{"compound": "CaP₂N₄", "space_group": "Cc, No. 9", "system": "substitutional Sb on the P site (site 2 of 2), 1 in every 8 substituted", "method": "r²SCAN", "ΔE_sub [eV]": 4.15}
{"compound": "ZrTiVMn₃", "space_group": "P3̄m1, No. 164", "method": "r²SCAN", "magnetic moment [Bohr magnetons per atom]": 0.56}
{"compound": "Mg₂ZnTeO₆", "space_group": "R3, No. 146", "method": "r²SCAN", "average ħω_LO [meV]": 66}
{"compound": "SiBr₂Cl", "space_group": "C2/m, No. 12", "system": "at p = 1 GPa", "method": "r2SCAN+D3(BJ)", "lowest ω_opt(Γ) (< 0 if imaginary) [cm⁻¹]": 28.95}
{"compound": "AgAl₃P₂Se₂", "space_group": "P4̄m2, No. 115", "method": "r²SCAN", "lowest ω_opt(Γ) (< 0 if imaginary) [cm⁻¹]": 38.69}
{"compound": "SrMgAuSi₂", "space_group": "I4̄m2, No. 119", "method": "r²SCAN", "shear modulus G [GPa]": 52.0, "Young's modulus (Y) [GPa]": 127, "Poisson ratio (ν)": 0.22, "ρ [g cm⁻³]": 5.92, "inverse volume compressibility [GPa]": 74.2, "AU": 0.14}
{"compound": "CdZnSeS", "space_group": "P3m1", "method": "HSE06 + SOC", "intrinsic Seebeck coefficient at 900 K [uV/K]": -603}
{"compound": "Li₃Zn₂Sn₄", "space_group": "P6₃/mmc, No. 194", "method": "r²SCAN", "mean interband ε″ (800–2500 nm)": 19}
{"compound": "ZrRhPtAu", "space_group": "Pmmm, No. 47", "method": "r²SCAN", "color coordinate L*": 83, "a* coordinate in CIELAB color space": -1, "b* value": 0.00, "CIELAB chroma C*": 1}
{"compound": "Na₄HgBr₄", "space_group": "I4/m, No. 87", "method": "r2SCAN+rVV10 shifted to the HSE06 gap", "E_onset (direct absorption, α = 1/μm) [eV]": 5.03, "calculated absorption threshold measured from the band-gap energy [eV]": 0.09, "E_onset (direct absorption, α = 10/μm) [eV]": 5.16, "589 nm absorption coefficient due to k-conserving transitions [per μm]": 0.00, "η_max of an ideal 0.5 μm thick solar cell (direct transitions only) [%]": 0.0}
{"compound": "Bi₂CoO₅", "space_group": "P2₁, No. 4", "method": "r2SCAN+U+rVV10", "formation energy [eV per atom]": -1.25}
{"compound": "Li₂HfO₃ (lithium hafnate)", "space_group": "C2/c, No. 15", "system": "substitutional Cl on the O site, at (0.23, 0.42, 0.51), Wyckoff 8f", "method": "r2SCAN with HSE06 band edges", "no-phonon line energy for hole trapping by the defect in charge state 0 [eV]": 5.52, "dFC (hole capture, initial charge state 0) [eV]": 1.31, "mean phonon energy ħω for hole capture at q = 0 [meV]": 63, "Huang–Rhys factor (lower bound) for hole capture in the 0 charge state": 20.8, "classical activation barrier to radiationless hole capture at a centre of charge 0 [eV]": 3.37, "PL peak position for radiative hole capture by the 0 charge state [eV]": 4.21}
{"compound": "ε-titanium monoxide", "method": "r2SCAN+rVV10", "DOS within ~0.2 eV of EF [states/eV per atom]": 0.109}
{"compound": "NiRhF₆", "space_group": "R3̄, No. 148", "system": "-1.2% (0001) biaxial strain", "method": "PET-OMat-S (machine-learned potential)", "lowest ω_opt(Γ) (< 0 if imaginary) [cm⁻¹]": 133.4}
{"compound": "non-crystalline Y₂O₃-La₂O₃-Al₂O₃ (molar ratio 86:8:6)", "method": "r²SCAN", "remark": "a learned potential made the glass", "static dielectric constant": 17.679}
{"compound": "MnNb2O6", "space_group": "Pbcn", "method": "r2SCAN+U", "largest sphere-integrated spin magnetic moment [μ_B]": 4.21, "total energy of the lowest non-AM ordering minus that of the lowest AM ordering [meV per magnetic atom]": -1.0}
{"compound": "Ba3Au4Zn2Al2", "space_group": "P-3m1", "method": "r²SCAN", "magnitude of CQ(Al) [MHz]": 1.24, "maximum aluminum nuclear quadrupole resonance (NQR) frequency [MHz]": 0.372}
{"compound": "Ca₃Al₂As₄", "space_group": "Pnnm, No. 58", "method": "r2SCAN shifted to the HSE06 gap", "na(589 nm)": 3.14, "nb(589 nm)": 3.37, "refractive index along the c axis at 589 nm": 3.32}
{"compound": "stannite Cu2ZnGeS4", "space_group": "I-42m", "system": "-1% biaxial strain in the (001) plane", "experiment": "unstrained Cu2ZnGeS4 (stannite, I-42m): band gap = 2.25 eV (300 K, direct)", "method": "r²SCAN", "calculated VBM–CBM gap [eV]": 0.82}
{"compound": "CuHg₂BSe₄", "space_group": "I4̄, No. 82", "method": "r²SCAN", "λ (r2SCAN, 0.1 holes/atom)": 0.50, "r2SCAN logarithmically averaged phonon energy ħω_log at a doping of 0.1 holes per atom [meV]": 10.3, "r2SCAN superconducting transition temperature from anisotropic theory with 0.1 holes per atom [K]": 1.2, "r2SCAN Tc for p-type doping of 0.1 holes per atom [K]": 1.1}
{"compound": "NaGdTe₂", "space_group": "R3̄m, No. 166", "method": "r2SCAN+rVV10", "Vzz at the Na nucleus [×10²¹ V/m²]": -0.038, "asymmetry parameter of the electric field gradient at Na": 0.02, "magnitude of CQ(Na) [MHz]": 0.095, "maximum sodium nuclear quadrupole resonance (NQR) frequency [MHz]": 0.047, "Vzz at the Gd nucleus [×10²¹ V/m²]": 0.071, "asymmetry parameter of the electric field gradient at Gd": 0.73}
{"compound": "Sr₂Fe₃O₃S₂", "space_group": "Pbam, No. 55", "method": "r²SCAN", "magnetic moment [Bohr magnetons per atom]": 0.00}
{"compound": "Li₂PbThBr₈", "space_group": "P1̄, No. 2", "method": "r2SCAN+rVV10", "4p orbital population per Br atom (occupied states)": 5.4, "occupied Br 4p band center relative to the valence band maximum [eV]": -1.62}
{"compound": "ZrTaCo₂Ir₂Zn₂", "space_group": "P4̄m2, No. 115", "method": "r²SCAN", "wavelength of the reflectance dip [nm]": 420, "dip reflectivity R_dip [%]": 44}